DFT results

When Sc3ZrGeAs3 (Pm-3m) is calculated with r2SCAN meta-GGA, the volume of the conventional unit cell (Z = 1) is 164.0 Å³.